Calculated properties

At the r2SCAN meta-GGA level, TaAg (P4/mmm) shows a volume of the unit cell (Z = 1) of 34.65 Å³ and a volume per atom of 17.32 Å³.
According to r2SCAN meta-GGA, WNbSi2 (Immm) has a volume of the unit cell (8 atoms) of 119.9 Å³.
According to r2SCAN meta-GGA, FeO2 (P42/mnm) has a volume of the conventional unit cell (6 atoms) of 59.70 Å³.
At the r2SCAN+rVV10 level, Sr3La2I6Br6 (No. 175) shows a unit-cell volume (Z = 1) of 1033 Å³.
At the HSE06 hybrid DFT level, Li5Br4F (No. 166) shows a cell volume V (hexagonal axes) of 538.2 Å³ and a number of formula units Z of 3.
At the r2SCAN+rVV10 level, MgGe2I6 (C2/m) shows a volume of the unit cell of 635.6 Å³ and a number of atoms in the cell of 18.
According to r2SCAN+rVV10, Ca4AsSe2Cl (No. 139) has a unit cell volume (16 atoms) of 410.6 Å³.
At the r2SCAN meta-GGA level, Mn6FeCo3 (P4/nmm) shows a conventional cell volume of 253.2 Å³, a number of formula units Z of 2 and a volume per atom of 12.66 Å³.
According to r2SCAN meta-GGA, Rb2LiGdF6 (No. 225) has a cell volume V of 634.4 Å³ and a number of atoms in the cell of 40.
At the r2SCAN meta-GGA level, Li3SbTe3 (No. 33) shows a volume of the unit cell (Z = 4) of 804.7 Å³ and a volume per atom of 28.74 Å³.
At the GFN1-xTB (tight binding) level, In2GaAl3P6 (No. 8) shows a volume of the unit cell (Z = 2) of 552.9 Å³ and a volume per atom of 23.04 Å³.
According to r2SCAN meta-GGA, RbAg2BS3 (No. 59) has a unit cell volume of 323.4 Å³, a number of formula units Z of 2 and a volume per atom of 23.10 Å³.
At the r2SCAN+D4 level, rock-salt MnO shows a volume of the unit cell (8 atoms) of 85.36 Å³.
According to SG4, Zr4SiGe3Te2Se2 (No. 42) (remark: doubtful: it relaxed to a cell whose proportions differ from the given one's by over 8%) has a conventional cell volume of 946.6 Å³ and a number of atoms in the cell of 48.
According to r2SCAN meta-GGA, Mn3Fe6Ga3Ge2 (No. 99) has a unit-cell volume of 359.0 Å³, a number of atoms in the cell of 28 and a volume per atom of 12.82 Å³.
At the r2SCAN+U level, La16Ti11ReO48 (No. 148) shows a unit cell volume (hexagonal axes) of 2827 Å³ and a number of formula units Z of 3.